orthorhombic Cs2Zn3SiP4 (#21) was studied in r2SCAN, where its net magnetic moment equals 0.00 μB/formula unit.
GdPuCl6 (C2) was studied in r2SCAN+rVV10, where its magnetic moment equals 2.0 μB per formula unit.
monoclinic TlHf2S4 (#11) was studied in r2SCAN, where its magnetic moment per formula unit equals 0.00 μB.
tetragonal Hf3Mn2Ni (#123) was studied in r2SCAN, where its net moment per formula unit equals 0.10 μB.
anti-ThCr2Si2-type Er2BiO2 was studied in PBEsol (remark: other calculations of this phase find no net moment), where its net magnetic moment equals 5.63 μB/formula unit.
tetragonal B2PN (#122) was studied in r2SCANh, where its magnetic moment per formula unit equals 0.00 μB.
Within r2SCAN, hexagonal PrCu4Al (#187) (remark: 4f moments left out) is found to have a total magnetic moment per formula unit of 0.00 μB.
Within r2SCAN, orthorhombic La5RuTl2 (#55) is found to have a net moment per formula unit of 0.00 μB.
Within r2SCAN-L, trigonal Fe2CoNi3 (#164) (remark: another spin order may be lower) is found to have a magnetic moment of 8.81 μB/formula unit.
monoclinic Sc3Ge2 (#14) was studied in r2SCAN, where its total magnetic moment per formula unit equals 0.00 μB.
Within r2SCAN, monoclinic NiFe5 (#10) (remark: another spin order may be lower) is found to have a magnetic moment of 14.60 μB/formula unit.
Within r2SCAN+rVV10, rhombohedral ScAsO3 (#148) is found to have a magnetic moment of 0.00 μB per formula unit.
orthorhombic Ca2CdSb2 (#62) was studied in r2SCAN+rVV10, where its total magnetic moment equals 0.00 μB per formula unit.
orthorhombic RuCoPdNi (#47) was studied in PW91 (remark: another spin order may be lower), where its magnetic moment per formula unit equals 3.99 μB.
Rb2PuO4 (I4/mmm) was studied in r2SCAN, where its magnetic moment equals 0.00 μB/formula unit.
Within r2SCAN, rhombohedral GaPaCl6 (#146) is found to have a total spin moment per formula unit of 0.00 μB.
Within r2SCAN, Y2CoMnO6 (P21/c) (remark: other calculations of this phase find no net moment) is found to have a total magnetic moment of 6.0 μB per formula unit.
Within r2SCAN, MgVO3 (Cmcm) (remark: other calculations of this phase find no net moment) is found to have a total magnetic moment per formula unit of 1.0 μB.
monoclinic hexavanadium tridecaoxide (#12) was studied in HSE06, where its magnetic moment equals 4.00 μB/formula unit.
tetragonal PbBiS2F (#129) was studied in vdW-DF3-opt2, where its magnetic moment per formula unit equals 0.00 μB.
tetragonal AmCo2 (#141) was studied in r2SCAN, where its total magnetic moment per formula unit equals 4.10 μ_B.
Within r2SCAN, rhombohedral Ti5AlC3H (#160) (remark: the magnetic order is undecided) is found to have a net magnetic moment of 0.75 μB/formula unit.
Within r2SCAN+rVV10, NaLi3Cd2In4S10 (P21) is found to have a magnetic moment of 0.00 μB/formula unit.
Within PBEsol, monoclinic Hf4Zr2N5 (#12) is found to have a total magnetic moment per formula unit of 0.00 μB.